First-principles data

At the r2SCAN+rVV10 level, monoclinic Na2BaAs4 (space group #15) shows an electrons per atom (filled shells, Ba 5p) of 6.0, a band centre from the valence band top (filled shells, Ba 5p) of -14.13 eV, an electrons per atom (filled shells, As 4s) of 1.7, a band centre from the valence band top (filled shells, As 4s) of -10.81 eV, an electrons per atom (filled shells, As 4p) of 3.9 and a band centre from the valence band top (filled shells, As 4p) of -2.95 eV.